Simulation summary

crystal  space group  theory  remark  result
AuAgBa₄  P4/mmm, tetragonal  r²SCAN  -  unit cell volume (Z = 1) 259.0 Å³
wurtzite BP  P6₃mc, hexagonal  PET-OMat-S (machine-learned potential)  -  unit cell volume 47.08 Å³; number of formula units Z 2
CsEuCl3  Pnma  PBE+U  -  unit cell volume 728.2 Å³; number of formula units Z 4
AlSi₁₂C₁₂NH  P3̄m1, trigonal  r²SCAN+rVV10  -  unit cell volume (54 atoms) 555.7 Å³
Zn₅S₄Te  R3m, rhombohedral  PET-MAD-S 1.6 (machine-learned potential)  -  unit cell volume (hexagonal axes) 637.5 Å³; number of formula units Z 3
Ir₃La₂Ca₃O₁₂  P6̄2m, hexagonal  GGA-PBE  -  unit cell volume 261.6 Å³; number of atoms in the cell 20
NiFe₃P₁₀S₂  P1̄, triclinic  GGA-PBEsol  -  unit cell volume 226.2 Å³; number of atoms in the cell 16
AgMgBa  P4/nmm, tetragonal  PET-MAD-S 1.6 (machine-learned potential)  -  unit cell volume (Z = 2) 187.6 Å³; volume per atom 31.27 Å³
MnCdTe₂  Pmm2, orthorhombic  PBE0  not the ground state  unit cell volume 408.0 Å³; number of atoms in the cell 12
BiSbS4  P1  r²SCAN+D3(BJ)  -  unit cell volume (Z = 2) 285.8 Å³
CdZnO2  P-4m2  GGA-PBEsol  -  unit cell volume 55.58 Å³; number of atoms in the cell 4; volume per atom 13.89 Å³
Fe2SbI8  Cm  r²SCAN+U+rVV10  -  unit cell volume (Z = 2) 878.7 Å³